Calculated properties

r2SCAN run on Ir1 Rh1 Y2 (P4/mmm, #123) finished: unit cell dimension a = 4.861 Å, length of lattice vector c = 3.375 Å